First-principles data

With DFT (PBEsol), we obtain for SnGeSiS6 (P2) a conventional cell volume (Z = 1) of 268.8 Å³ and a volume per atom of 29.87 Å³. Calculations on Pd3Ti2Zn6Zr (Imm2) with DFT (PBEsol) yield a conventional cell volume of 353.9 Å³ and a number of formula units Z of 2.